crystal; method; remark; result
trigonal SiO2(01-11) covered by tetragonal CdSnAs2(110); r2SCAN+rVV10; -; "work per unit area to separate the interface into two free surfaces 0.441 J/m²; shortest interfacial contact distance 1.82 angstrom; potential step due to the interface dipole -0.252 eV"
fcc Cu(111) covered by rhombohedral PtTe(0001); r2SCAN+rVV10; -; "work per unit area to separate the interface into two free surfaces 1.43 J/m²; shortest interfacial contact distance 2.50 angstrom; ΔΦ (film relative to the substrate) -0.245 eV"
wurtzite-derived Zn2PN3(100) covered by hexagonal Mo2GaC(0001); r2SCAN+rVV10; this method failed a lab check: work of separation; work per unit area to separate the interface into two free surfaces 2.55 J/m²
hexagonal Mo2GaC(0001) covered by body-centered cubic Li(100), coincidence cell 3; r2SCAN+rVV10; -; "work per unit area to separate the interface into two free surfaces 2.46 J/m²; shortest interfacial contact distance 2.36 angstrom; ΔΦ (film relative to the substrate) -1.60 eV"
rhombohedral RbSmO2(10-14) covered by CuAu-I-type MnPt(110); r2SCAN+rVV10; this method failed a lab check: work of separation; work per unit area to separate the interface into two free surfaces 1.43 J/m²
tetragonal Ti5Si4(001) covered by ζ-Fe2N-type V2C(111); r2SCAN+rVV10; -; "work per unit area to separate the interface into two free surfaces 4.43 J/m²; shortest interfacial contact distance 1.93 angstrom; ΔΦ (film relative to the substrate) -0.60 eV"
hexagonal CaIn2P2(0001) covered by orthorhombic perovskite BaTiO3(100), coincidence cell 2; r2SCAN+rVV10; -; "work per unit area to separate the interface into two free surfaces 0.991 J/m²; shortest interfacial contact distance 2.12 angstrom; potential step due to the interface dipole -0.436 eV"
hexagonal close-packed Lu(10-11) covered by cubic HfC(100); r2SCAN+rVV10; -; "work per unit area to separate the interface into two free surfaces 3.01 J/m²; shortest interfacial contact distance 2.35 angstrom; ΔΦ (film relative to the substrate) 0.811 eV"
P4/nmm LaOCl(001) on P4/nmm PrOBr(001); r2SCAN+rVV10; -; "work per unit area to separate the interface into two free surfaces 0.591 J/m²; shortest interfacial contact distance 3.29 angstrom; potential step due to the interface dipole 0.0373 eV"
R-3m PdCoO2(0001) on Fm-3m LaMg3(111), fit 4; r2SCAN+rVV10; -; "work per unit area to separate the interface into two free surfaces 4.85 J/m²; shortest interfacial contact distance 1.98 angstrom; ΔΦ (film relative to the substrate) 4.47 eV"
Pm-3m HoTl(110) on P63/mmc Ru(0001), fit 4; r2SCAN+rVV10; -; "work per unit area to separate the interface into two free surfaces 3.45 J/m²; shortest interfacial contact distance 2.59 angstrom; ΔΦ (film relative to the substrate) -1.35 eV"
rutile-type MgF2(100)/NiAl(110) interface; r2SCAN+rVV10; this method failed a lab check: a work of adhesion's change between two substrates; "reversible work per unit area to separate the interface into two free surfaces 0.33 J/m²; work of adhesion (lesser of the work of separation and twice the metal surface energy) 0.33 J/m²; equilibrium wetting angle θeq 146 deg"
β-YF3-type YF3(111)/RuAl(110) interface; r2SCAN+rVV10; this method failed a lab check: a work of adhesion's change between two substrates; "reversible work per unit area to separate the interface into two free surfaces 0.700 J/m²; work of adhesion (lesser of the work of separation and twice the metal surface energy) 0.703 J/m²; equilibrium wetting angle θeq 138 deg"
monoclinic HfZrO4(001) [ferroelectric hafnia (100)] covered by cubic HoTl(110), coincidence cell 4; r2SCAN+rVV10; this method failed a lab check: work of separation; work per unit area to separate the interface into two free surfaces 2.03 J/m²
rhombohedral InSe(0001) covered by orthorhombic Pd2B(110); r2SCAN+rVV10; this method failed a lab check: work of separation; work per unit area to separate the interface into two free surfaces 0.77 J/m²
rhombohedral Al4C3(0001) covered by cubic RuTe2(111); r2SCAN+rVV10; -; "work per unit area to separate the interface into two free surfaces 0.57 J/m²; shortest interfacial contact distance 2.85 angstrom; potential step due to the interface dipole 0.89 eV"